DFT results

PBEsol+D3(BJ) gives Sr2AuO4 (I4/mmm) a volume of the conventional unit cell (14 atoms) of 200.3 Å³.
DFT-r2SCAN gives FeIr3 (Cmcm) a volume of the conventional unit cell of 221.3 Å³ and a number of atoms in the cell of 16.